Calculated properties

| Crystal | Space group | Functional | Effective density of states for holes at T = 300 K [per cm³] | Splitting between the top valence band and the next same-spin band [eV] | Energy offset to the valence-band maximum of the other spin channel [eV] |
|---|---|---|---|---|---|
| trigonal francium gadolinium molybdenum oxide (FrGdMo$_2$O$_8$) | P$\bar{3}$m1 | r2SCAN+U | 8.5e+20 | 0.00 | 0.03 |